GGA-PBEsol run on GaAgMg2Ba [I4mm] finished: unit cell volume = 254.4 Å³, number of atoms in the cell = 10
r²SCAN run on Zn2Cd4Ca [I4/mmm] finished: conventional cell volume = 289.4 Å³, number of formula units Z = 2
GGA-PBEsol run on Nb4C3Si [P63/mmc] finished: cell volume (Z = 2) = 196.8 Å³, volume per atom = 12.30 Å³
SevenNet-l3i5 (machine-learned potential) run on In2Au [I4/mcm] (remark: doubtful: it relaxed to a cell whose proportions differ from the given one's by over 8%) finished: unit-cell volume (12 atoms) = 283.7 Å³
r²SCAN run on Sc2S3 [P21/m] finished: cell volume (Z = 2) = 218.2 Å³, volume per atom = 21.82 Å³
r²SCAN run on Cs2SiF6 [Fm-3m] finished: unit cell volume (36 atoms) = 701.4 Å³
r²SCAN run on CuAgC [P63/mmc] finished: unit cell volume = 164.2 Å³, number of formula units Z = 4
MACE-MPA-0 (machine-learned potential) run on Zn3MgO4 [P4/mmm] finished: unit cell volume = 80.59 Å³, number of formula units Z = 1, volume per atom = 10.07 Å³
r²SCAN run on AgYSrSe3 [Cmcm] finished: unit-cell volume (Z = 4) = 618.7 Å³, volume per atom = 25.78 Å³
r²SCAN+rVV10 run on La8Ca3N9H2 [P-1] finished: unit cell volume = 391.6 Å³, number of formula units Z = 1
r²SCAN run on Pd2PtAl6 [P3m1] finished: cell volume (9 atoms) = 153.3 Å³
r²SCAN+U run on Cr2PdO6 [Pnnm] finished: cell volume V = 185.2 Å³, number of atoms in the cell = 18
HSE run on Ge3STe2 [Cm] finished: volume of the conventional unit cell = 305.6 Å³, number of formula units Z = 2, volume per atom = 25.46 Å³
PET-OMAD-S (machine-learned potential) run on In4NAs3 [Cmmm] finished: volume of the conventional unit cell (16 atoms) = 321.8 Å³, volume per atom = 20.11 Å³
PET-OMat-S (machine-learned potential) run on V3TiZr2O2 [Imm2] finished: conventional cell volume (16 atoms) = 239.1 Å³
r²SCAN run on LiSiS [P-3m1] finished: unit cell volume (6 atoms) = 112.0 Å³, volume per atom = 18.67 Å³
r²SCAN run on CrV [Imma] finished: unit cell volume (Z = 4) = 97.26 Å³
rSCAN run on rock salt GaTe [Fm-3m] finished: unit cell volume (Z = 4) = 202.7 Å³
GGA-PBE run on La2MgPtGe2 [P3m1] finished: conventional cell volume (Z = 1) = 146.5 Å³
GGA-PBEsol run on Al3GaInY2As7 [Cm] finished: conventional cell volume = 731.0 Å³, number of formula units Z = 2, volume per atom = 26.11 Å³
PET-OMat-S+D3(BJ) (machine-learned potential) run on Sn3HfS3Se5 [Pm] finished: volume of the unit cell (12 atoms) = 292.2 Å³
GGA-PBEsol run on Al2ScCu3SiSe8 [P-4] finished: unit cell volume (Z = 1) = 337.4 Å³, volume per atom = 22.49 Å³
r²SCAN+D3(BJ)+SOC run on InGa3AlAs5 [R3m] finished: cell volume V (hexagonal axes, 30 atoms) = 706.4 Å³
MS-PBEl run on InAl7P8 [P-3m1] finished: unit cell volume = 268.3 Å³, number of formula units Z = 1
GFN1-xTB (tight binding) run on GaAl3P4 [Cm] finished: unit cell volume = 346.8 Å³, number of formula units Z = 2
HSE run on Na2FeIO6 [P21/c] finished: volume of the conventional unit cell (Z = 2) = 217.8 Å³
GGA-PBE run on VTiO4 [Imm2] finished: unit cell volume = 136.5 Å³, number of formula units Z = 2
GGA-PBEsol run on Ba8P4SO [C2/m] finished: volume of the unit cell = 933.7 Å³, number of atoms in the cell = 28
r²SCAN+rVV10 run on PtK2S15 [Cc] finished: volume of the unit cell (72 atoms) = 1791 Å³, volume per atom = 24.87 Å³
HSE06+D3 run on Cu2ZnSiSe3S [Cm] finished: cell volume (Z = 2) = 315.5 Å³
r²SCAN+rVV10 run on PdCdF6 [R-3] finished: unit cell volume (hexagonal axes, 24 atoms) = 312.7 Å³
GFN1-xTB (tight binding) run on MoWS2Se2 [P3m1] finished: unit-cell volume (6 atoms) = 108.7 Å³